When BeSe₂Zn (No. 160) (uniaxial [0001] strain of +2%) is calculated with r2SCAN, the ⟨ε⊥⟩ is -0.428 %. When the 193Ir Mössbauer spectrum of Co5Ir2 (C2/m) is calculated with r2SCAN, the δ(Ir) relative to metallic Ir is 0.65 mm/s. When the BaF₂(111)/AlGaN₂(100) [wurtzite (11-20)] interface is calculated with r²SCAN+rVV10, the work per unit area to separate the interface into two free surfaces is 1.50 J/m^2, the minimum interfacial distance is 1.79 Å and the interface dipole potential step ΔV is -2.27 eV. We ran r²SCAN+U on Fr₂I₆LiPu (No. 225) and found that its principal EFG component Vzz at the I site is 16.4 ×10²¹ V/m², its ηQ(I) is 0.05, its modulus of the iodine nuclear quadrupole coupling e²Qq/h is 272 MHz and its highest NQR transition frequency for I is 81.7 MHz. We ran PBEsol on Au₄Li (No. 71) and found that its cell volume per atom is 16.3 A^3/atom. When Y2IrSi3 (Fmmm) is calculated with r2SCAN, the partial DOS of Y 4d states at EF per eV and Y atom is 0.37, the partial DOS of Ir 5d states at EF per eV and Ir atom is 0.24 and the partial DOS of Si 3p states at EF per eV and Si atom is 0.14. We ran HSE06 on Ag₂Cl₆Li₂Mg (No. 12) and found that its calculated Eg (direct) is 4.81 eV and its bandgap calculated with spin–orbit coupling (SOC) is 4.46 eV. We ran r²SCAN+U on FMn₄O₇ (No. 7) and found that its average partial charge on manganese by Bader partitioning is 2.01 e, its average partial charge on oxygen by Bader partitioning is -1.04 e and its average partial charge on fluorine by Bader partitioning is -0.73 e. When Ca₂Pt₃RhSi₄ (No. 115) is calculated with r2SCAN, the principal EFG component Vzz at the Ca site is 1.32 ×10²¹ V/m², the ηQ(Ca) is 0.05, the modulus of the calcium nuclear quadrupole coupling e²Qq/h is 1.31 MHz, the highest NQR transition frequency for Ca is 0.280 MHz and the ηQ(Rh) is 0.00. When conduction electrons in alpha-MoSi₂ is calculated with r²SCAN with spin–orbit coupling (remark: The undoped crystal's own electrons and holes change the coefficient by 10 μV/K or more up to 10²¹ per cm³ at 300 K, up to 10²¹ at 600 K and up to 10²¹ at 900 K, and the second set's often at heavier doping and lower temperature too. Those values hang on the overlap, and on giving electrons and holes the same relaxation time. HSE06 gives these bands no gap), the S at carrier concentration 1e+18 cm⁻³ and T = 600 K is 0 uV/K, the S at carrier concentration 1e+19 cm⁻³ and T = 600 K is 0 uV/K, the S at carrier concentration 1e+20 cm⁻³ and T = 600 K is 0 uV/K and the S at carrier concentration 1e+21 cm⁻³ and T = 600 K is -2 uV/K. We ran DD-RSH-CAM on O vacancy in CaSi(BO3)2 (R-3) and found that its (2+/0) defect level above the top of the valence band is 5.96 eV, its (2+/0) defect level below the bottom of the conduction band is 4.30 eV, its (0/−) defect level above the top of the valence band is 8.17 eV, its (0/−) defect level below the bottom of the conduction band is 2.09 eV, its (−/2−) defect level above the top of the valence band is 9.03 eV and its (−/2−) defect level below the bottom of the conduction band is 1.23 eV. When Ba₂H₄Pd (No. 62) is calculated with r2SCAN, the bulk modulus K is 41 GPa. We ran r²SCAN+rVV10 on Zr2Se3S3 (Pm) and found that its hole effective mass along the b axis is 0.19 mₑ, its effective mass of holes at 16° to the a-axis is 2.2 mₑ and its mh at 16° to the (001) plane normal is 4.5 mₑ. We ran r²SCAN+rVV10 on the NaCl(110)/SrF₂(111) interface, lattice match 3 and found that its work per unit area to separate the interface into two free surfaces is 0.357 J/m^2, its minimum interfacial distance is 2.28 Å and its interface dipole potential step ΔV is 0.483 eV. We ran r²SCAN+rVV10 on AtBiS (No. 11) and found that its principal EFG component Vzz at the Bi site is -13.5 ×10²¹ V/m², its ηQ(Bi) is 0.53, its modulus of the bismuth nuclear quadrupole coupling e²Qq/h is 138 MHz, its highest NQR transition frequency for Bi is 22.4 MHz, its principal EFG component Vzz at the S site is -3.47 ×10²¹ V/m² and its ηQ(S) is 0.38. We ran HSEsol on BiF₆NO₂ (No. 65) (at 3 gigapascals) and found that its calculated direct band gap is 5.238 eV. When amorphous GeAsTeS (atomic ratio Ge:As:Te:S = 7:7:63:23) is calculated with r²SCAN+rVV10 (remark: a learned potential made the glass; the alloy has partly unmixed; its conductivities tend to be high), the Cahill-Pohl lower limit to the thermal conductivity at 300 K is 0.25 W/m-K, the high-temperature amorphous limit of thermal conductivity (Cahill–Pohl) is 0.25 W/m-K, the longitudinal wave velocity is 2.23 km/s and the S-wave velocity is 1.20 km/s. When Mg₃S₄Zn (No. 215) is calculated with TASK, the TASK-calculated energy separation between the lowest direct gap and the fundamental gap is 0.00 eV. We ran r²SCAN+U on F₆NiRbSb (No. 143) and found that its Curie–Weiss temperature is -0.85 K. We ran r²SCAN with HSE06's shift on amorphous As30Te56Se14 (remark: a learned potential made the glass; this method failed a lab check: Tauc gap, between like materials) and found that its calculated Tauc gap is 0.651 eV. When N₄YZr₄ (No. 87) is calculated with r2SCAN, the calculated bandgap energy is 0.00 eV. We ran r2SCAN on O₆Sr₃W (No. 12) and found that its bulk modulus K is 115 GPa. When Fe₃MnO₅ (No. 63) is calculated with r²SCAN+U, the electron effective mass along the c axis is 5.7 mₑ, the a-axis electron effective mass is 12 mₑ and the electron effective mass along [010] is 24 mₑ. We ran HSE06 on O₇P₂V₂ (No. 12) and found that its largest sphere-integrated V moment magnitude is 2.27 Bohr magnetons.